{"compound": "monoclinic Ti4Ga2Sn5Ge", "space_group": "No. 8", "method": "LAK", "remark": "doubtful: it includes the strain energy of another functional's geometry", "ΔH_f [eV per atom]": -0.1}
{"compound": "tetragonal MgNiPt2", "space_group": "No. 123", "method": "r2SCAN", "ΔH_f [eV per atom]": -0.5}
{"compound": "triclinic Pd7In5", "space_group": "No. 2", "method": "r2SCAN", "ΔH_f [eV per atom]": -0.6}
{"compound": "L12 ZrPt3", "space_group": "No. 221", "expt.": "ZrPt3 (P63/mmc): formation enthalpy -552 kJ/mol (298 K)", "method": "r2SCAN", "ΔH_f [eV per atom]": -1.1}
{"compound": "tetragonal V7Fe17Ga4Al4", "space_group": "No. 123", "method": "r2SCAN", "ΔH_f [eV per atom]": -0.2}
{"compound": "GdSc0.375Ga0.625O3", "space_group": "No. 62", "system": "random substitutional alloy", "method": "r2SCAN", "ΔH_f [eV per atom]": -3.3}
{"compound": "half-Heusler TiIrAs", "space_group": "F-43m", "method": "PBEsol", "ΔH_f [eV per atom]": -0.8}
{"compound": "rhombohedral Zn4Ga2Al", "space_group": "No. 166", "method": "r2SCAN", "ΔH_f [eV per atom]": 0.1}
{"compound": "Sc3InS6", "space_group": "R3", "method": "r2SCAN", "ΔH_f [eV per atom]": -1.8}
{"compound": "triclinic Ca3Co2Te2O12", "space_group": "No. 1", "method": "r²SCAN+U", "ΔH_f [eV per atom]": -1.9}
{"compound": "PtAuO2", "space_group": "P2/m", "method": "SevenNet-0 (machine-learned potential)", "ΔH_f [eV per atom]": -0.2}
{"compound": "orthorhombic KCrF4", "space_group": "No. 63", "method": "r²SCAN+U", "ΔH_f [eV per atom]": -3.1}
{"compound": "orthorhombic Mn6Si5", "space_group": "No. 72", "method": "r2SCAN", "ΔH_f [eV per atom]": -0.3}
{"compound": "AuNiIn", "space_group": "F-43m", "method": "PET-OMat-S (machine-learned potential)", "ΔH_f [eV per atom]": 0.1}
{"compound": "tetragonal ZrPt8", "space_group": "No. 139", "method": "r2SCAN", "ΔH_f [eV per atom]": -0.5}
{"compound": "YPd2Pb2", "space_group": "I4/mmm", "method": "HSE06", "remark": "doubtful: it includes the strain energy of another functional's geometry", "ΔH_f [eV per atom]": -0.5}